Calculated properties

## PbBAsO5 (space group P31), temperature: 300
HSE06 hybrid DFT results
lattice thermal conductivity along c at 300 K by the Boltzmann equation in HSE06: 2.22 W/(m K)